| Compound | Space group | experiment | Method | Result |
|---|---|---|---|---|
| orthorhombic ZrO₂ (zirconium oxide) | Pnma, orthorhombic | ZrO2 (baddeleyite, P21/c): density 5.89 g/cm³; ZrO2 (phase not stated): cohesive energy 7.573 eV per atom (heats of formation) | r2SCAN meta-GGA | energy above hull 21 meV/atom; cohesive energy 7.51 eV/atom; density 5.77 g/cm³ |
| NiF3 | R-3 | - | r2SCAN+U | field gradient Vzz (F) 22.8 ×10²¹ V/m²; field gradient's asymmetry (F) 0.28 |